DFT results

YLuTa2O8 [C2] was studied in PBEsol, where its vL (polycrystal) equals 5.558 km s⁻¹, its transverse acoustic velocity vT in polycrystalline form equals 2.971 km s⁻¹ and its θD from the mean sound velocity equals 432.9 K.

Within r2SCAN, X2-Lu₂SiO₅ [C2/c] (at 600 K) is found to have a frequency at 50% cumulative lattice thermal conductivity for 100 nm grains of 53 cm-1 and a frequency at 90% cumulative lattice thermal conductivity for 100 nm grains of 311 cm-1.

Within r2SCAN, YAuO3 [Pbcm] is found to have an Y 4d orbital occupancy per atom of 1.1, a band center ε_4d − E_VBM of occupied Y states of -3.05 eV, an Au 5d orbital occupancy per atom of 8.7, a band center ε_5d − E_VBM of occupied Au states of -3.90 eV, an O 2p orbital occupancy per atom of 4.9 and a band center ε_2p − E_VBM of occupied O states of -2.60 eV.

Within r2SCAN with HSE06 band edges, W_Tc in scheelite-type TcKO₄ (remark: further charges may be stable) is found to have a (0/-) acceptor level above the valence band of 2.69 eV and a (0/-) acceptor level below the conduction band of 2.08 eV.

Sn₂Te₃ [Pnma] (temperature: 300) was studied in Boltzmann equation in the hybrid HSE06+D3 (remark: relaxed again to an a axis 10% shorter than its try's), where its mean frequency-normalised phonon linewidth at 300 K from HSE06 Boltzmann transport equals 3.16 % and its relative coherence contribution to the lattice thermal conductivity at 300 K (BTE, HSE06) equals 17.48 %.

P_Se in In₂BiSe₄ [P4/nnc] (in the growth that favours it most) was studied in r2SCAN+rVV10 with HSE06 band edges (remark: further charges may be stable), where its formation energy for EF in the middle of the band gap equals 0.76 eV.

Fe2Ni6Cu [C2/m] was studied in r2SCAN, where its on-site magnetic moment m_Fe equals 3.11 μ_B and its on-site magnetic moment m_Cu equals 0.04 μ_B.

Within r2SCAN, PuBi₂YO₈ [C2/m] is found to have a ΔE to next VB (same spin) of 0.22 eV.